Calculated properties

CaCu3Sn4O12 [Im-3]; Boltzmann equation in the hybrid HSE06; mean fractional phonon linewidth ⟨Γ/ω⟩ at room temperature from HSE06 2.4 %